First-principles data

crystal  space group  case  method  DMFT gap in the paramagnetic phase [eV]  largest PM-state long-lived site magnetic moment along one axis calculated with DMFT [μB]  largest DMFT instantaneous local moment m<sub>inst</sub> along the spin quantisation axis [μB]
Co<sub>3</sub>CuO<sub>12</sub>Ru<sub>4</sub>  Im-3  double counting: fixed, kelvin: 600  PBEsol+DMFT at 600 K with a fixed double counting, paramagnetic  0.0  2.3  2.42